Computed values

The (010) surface of Nb2O5 (P1) (ending in O (out of NbO) over Nb (out of NbO2), 2 O (out of NbO2), Nb (out of NbO) and 2 O) was studied in r2SCAN, where its mean E$_{surf}$ equals 0.76 J/m2, its filled surface-state position with respect to the VB maximum equals 0.23 eV and its average isotropic surface stress (positive = tensile) equals 3.5 N/m.
Within r2SCAN, CrAlMgS$_4$ (Imma) is found to have a volume of 18.8 Å³ per atom.
La$_3$Ge$_2$(10-10) surface (R-3) was studied in r2SCAN, where its surface energy γ equals 0.85 J/m2.
Within r2SCAN+rVV10, rock-salt NiO(100) on top of rock-salt LiF(100) is found to have a work of separation W$_{sep}$ of 1.33 J/m2, a shortest interatomic distance across the interface of 2.09 angstrom and an interface dipole potential of 0.549 eV.
Within r2SCAN, the (01-12) surface of Zr3TiN4 (R-3m) (ending in half a plane of N over half a plane of Zr, half a plane of N and ZrTi) is found to have a scalar surface stress ½ Tr f (positive if tensile) of 1.6 N/m.
Within HSE06, NbK$_3$O$_4$ (Imm2) (on the lattice of Tl3NbO4) is found to have a computed energy band gap of 4.31 eV.
Within r2SCAN, Cu2HgGeTeS3 (Cm) is found to have a theoretical density of 5.91 g/cm^3, a decomposition energy (negative if stable) of 73 meV atom⁻¹ and an E$_{coh}$ of 3.20 eV/atom.
The Na$_{\mathrm{Ta}}$ defect (site 2 of 2) in 4Hb-TaSe$_2$ (6.25% Na) was studied in r2SCAN+D3(BJ) (remark: doubtful: the cells may differ in a second way, such as a distortion that only some of them made, so their differences needn't come from the stated change), where its density of states within about 0.4 eV of the Fermi energy equals 0.480 states/eV per atom.
Within r2SCAN, SnCuMg$_2$ (P2$_1$/m) is found to have a volume-normalized absorption cross section of a small nanosphere in water (400–700 nm) of 11 μm²/μm³ and a volume-normalized absorption cross section of a small nanosphere in water (700–1350 nm) of 4.3 μm²/μm³.
Al$_2$ZnTa (I-4m2) was studied in HSE06, where its computed energy band gap equals 0.00 eV.
Within r2SCAN+rVV10, MoHg$_3$Mg$_8$SbTe$_{11}$ (P1) (remark: the magnetic order is undecided) is found to have a largest atomic magnetic moment of 2.13 μB, a magnetic polarization J of 0.04 T and a FM stabilisation energy against the most favourable competing order of 0.0 meV per magnetic atom.
NiCoSrAs$_2$ (I-4m2) was studied in r2SCAN, where its unscreened Drude plasma frequency ħω_p equals 4.21 eV, its minimum principal-axis bare plasma energy ħω_p,min equals 3.68 eV, its lowest bulk plasmon energy equals 15.47 eV, its −Re(ε)/Im(ε) at a wavelength of 633 nm equals 0.28, its solar absorptance of an opaque sample equals 48 % and its daylight transmittance of a 10 nm film equals 49 %.
Within r2SCAN+rVV10, La$_7$C$_2$Bi$_3$ (Cmmm) is found to have a lightness (L*) of 70, an a* of 0.00, a color parameter b* of -4 and a C*$_{ab}$ of 4.
Within r2SCAN, GaAgCoLa$_2$ (P2$_1$/m) is found to have an elastic stiffness C46 of -1.9 GPa.
Within HSE06, La4Rh4O11 (Pm) is found to have a computed smallest valence-to-conduction band separation at the same k-point of 0.52 eV, a computed SOC-corrected band gap of 0.48 eV and a computed minimum vertical band gap in the presence of SOC of 0.52 eV.
LaBN2 (R-3c) was studied in r2SCAN, where its total magnetic moment per atom equals 0.00 μB/atom.
Within r2SCAN, antiperovskite AlLa$_3$N (Pm-3m) is found to have a crystal elongation from the Wulff construction of 1, a particle flatness (Wulff model) of 1, a fractional area of the dominant set of symmetry-equivalent faces on the Wulff polyhedron of 43 %, an area-weighted mean surface energy from the Wulff construction of 0.941 J/m2, an E$_f$ of a 5 nm nanoparticle of -0.688 eV/atom and an ECS sphericity of 0.95.
Y2Zr3Rh2 (C2/m) was studied in r2SCAN, where its unscreened Drude plasma frequency ħω_p equals 2.80 eV, its minimum principal-axis bare plasma energy ħω_p,min equals 2.24 eV, its lowest bulk plasmon energy equals 13.28 eV, its −Re(ε)/Im(ε) at a wavelength of 633 nm equals 0.13, its solar absorptance of an opaque sample equals 41 % and its daylight transmittance of a 10 nm film equals 25 %.
Sr3MgIn (Cmcm) was studied in r2SCAN, where its density of states at the Fermi level equals 0.66 per eV per atom.
Within r2SCAN, Zn$_2$Cu$_3$Ti$_4$ (C2/m) is found to have a total magnetic moment per atom of 0.00 μB/atom.
Within HISS, the neutral V$_{\mathrm{N}}$ defect (next to 3 Nb and 3 Ta) in NbTa$_2$ZrN$_4$ (P-6m2) (32-atom cell) is found to have a density of states within about 0.4 eV of the Fermi energy of 0.265 states/eV per atom.
Within r2SCAN+rVV10 shifted to the HSE06 gap, ErCsSiS$_4$ (P2$_1$2$_1$2$_1$) is found to have a static index of refraction (electronic only) of 2.14, a high-frequency dielectric constant of 4.58, a real part of the complex refractive index at 589 nm of 2.21, a Δn (long-wavelength limit) of 0.063, a birefringence (λ = 589 nm) of 0.077 and an Abbe number of 22.
manganese tungsten oxide (P2/c) was studied in r2SCAN, where its theoretical density equals 7.35 g/cm^3, its decomposition energy (negative if stable) equals -89 meV atom⁻¹ and its E$_{coh}$ equals 6.06 eV/atom. Experiment gives it a density of 7.1 g/cm³ (huebnerite).
AuSr$_2$N (R-3m) was studied in vdW-DF2, where its m$_e$* equals 0.16 m_e.
Within r2SCAN, InSbO$_4$ (P2$_1$/c) is found to have a conduction-band effective mass along b of 0.22 m_e and an electron mass transverse to that direction of 0.23 m_e.
Within r2SCAN, Al$_2$Zn$_3$S$_6$ (R3) is found to have a largest squared electromechanical coupling factor for thickness-shear vibration of 0.8 %, a maximum effective transverse piezoelectric coefficient e$_{31}$,f of 0.19 C m⁻² and a maximum thin-film energy harvesting figure of merit of 0.52 GPa.
Ru$_3$YB$_2$(11-20) surface (P6/mmm) (terminated by 2 Ru, with YRuB$_2$ beneath and, on the other side, YRuB$_2$-terminated, with 2 Ru beneath) was studied in r2SCAN, where its mean E$_{surf}$ equals 2.50 J/m2 and its average isotropic surface stress (positive = tensile) equals 1.1 N/m.
rock-salt CaO (Fm-3m) (+1.6% uniaxial strain along [110], other dimensions held) was studied in r2SCAN, where its lowest zone-centre optic mode frequency (negative when imaginary) equals 264.6 cm⁻¹, its ⟨ε$_∞$⟩ equals 3.516 and its orientationally averaged refractive index in the long-wavelength limit equals 1.875. In experiments on unstrained CaO (cubic, Fm-3m), the refractive index is 1.837 (293 K). In experiments on unstrained CaO (rock-salt, Fm-3m), the electronic permittivity is 3.3.
Within r2SCAN+rVV10, Cs2PdI3Br (Amm2) is found to have a per-atom electron population of the occupied Br(4p) states of 5.6 and a bromine 4p band centre (filled states only, valence band top at zero) of -2.03 eV.
Within r2SCAN shifted to the HSE06 gap, RbTaMoO6 (Imma) is found to have a static index of refraction (electronic only) of 2.23, a high-frequency dielectric constant of 4.99, a real part of the complex refractive index at 589 nm of 2.37, a Δn (long-wavelength limit) of 0.041, a birefringence (λ = 589 nm) of 0.062 and an Abbe number of 12.
Within HSE06, dry ice (CO$_2$) is found to have a computed smallest valence-to-conduction band separation at the same k-point of 8.53 eV.
Within r2SCAN with HSE06 band edges, the Mn$_{\mathrm{Mo}}$ defect in scheelite-type MoCaO$_4$ (remark: further charges may be stable) is found to have a FWHM at 300 K of the luminescence from hole capture by a centre of charge -1 of 0.64 eV.